formula & space group & method & remark & total spin moment [μB/formula unit] \\
\hline
Ti₂CuAl₃ & P6₃/mmc, no. 194 & HSE06 & - & 1.83 \\
KY₂CuS₄ & Cmcm, no. 63 & r2SCAN+rVV10 & - & 0.00 \\
Y6RuO12 & R-3 & r2SCAN & the magnetic order is undecided & 2.00 \\
LiSr₃IrO₆ & R-3c, no. 167 & PBEsol & another spin order may be lower & 1.99 \\
MnTi₂GeO₆ & P1, no. 1 & r2SCAN+U & - & 3.0 \\
WMoO₅ & P-1, no. 2 & r2SCAN+rVV10 & the magnetic order is undecided & 0.01 \\
HgGa4As4S & Cm & HSE06 & - & 0.00 \\
BeMnN₂ & P6₃/mmc, no. 194 & WC & another spin order may be lower & 1.00 \\
La₂₃Mg₄Rh₇ & P6₃mc, no. 186 & r2SCAN & - & 1.13 \\
MgO & P42/mnm & r2SCAN & - & 0.00 \\
PbRhF₆ & R-3m, no. 166 & PBEsol+SOC & another spin order may be lower & 0.93 \\
Hg₃Mn₃Se₂Te₄ & P3m1, no. 156 & PBEsol & another spin order may be lower & 14.80 \\